First-principles data

formula, space group, method, net magnetic moment [μB per formula unit]
Bi2P4O13, C2/c, r2SCAN+rVV10, 0.00